First-principles data

With r²SCAN, we obtain for CsH5I2O6F4 in P21/c a conduction-band effective mass of 1.20 m_0.

With r²SCAN, we obtain for Rb2NaPbF6 in I4/m a conduction-band effective mass of 3.20 m_0.

With r²SCAN, we obtain for In2S2Se in I41md a conduction-band effective mass of 0.28 m_0.

Calculations on K2IrCl5·H2O in Pnma with r²SCAN yield a conduction-band effective mass of 0.90 m_0.

With r2SCAN+U+rVV10, we obtain for HgCrSbCl$_6$ in No. 149 a conduction-band effective mass of 14.00 m_0.

With r²SCAN, we obtain for In$_4$Al$_3$P$_6$As in No. 160 a conduction-band effective mass of 0.39 m_0.

With PBEsol, we obtain for Li2Sr2PBi in P-6m2 a conduction-band effective mass of 0.38 m_0.

With r2SCAN+rVV10, we obtain for C$_{23}$H$_{29}$O$_4$P in No. 1 a conduction-band effective mass of 14.00 m_0.

Calculations on BaSr(CN2)Cl2 in Cm with r²SCAN yield a conduction-band effective mass of 0.51 m_0.

Calculations on SrMgBe$_2$F$_8$ (strontium magnesium beryllium fluoride) in No. 12 with r²SCAN yield a conduction-band effective mass of 0.62 m_0.

Calculations on ordered Mg$_{0.75}$Zn$_{0.25}$S in No. 215 with HSE06 yield a conduction-band effective mass of 0.25 m_0.

Calculations on CdTiTeO$_6$ in No. 163 with r²SCAN yield a conduction-band effective mass of 0.77 m_0.

Calculations on Mg2CdZnO4 in R3m with r²SCAN yield a conduction-band effective mass of 0.30 m_0.

With LDA, we obtain for KGeP in No. 160 a conduction-band effective mass of 0.30 m_0.

Calculations on Rb$_2$TiTeO$_6$ in No. 146 with r²SCAN yield a conduction-band effective mass of 0.99 m_0.

Calculations on TlPH$_2$Se$_2$ in No. 12 with r2SCAN+rVV10 yield a conduction-band effective mass of 0.43 m_0.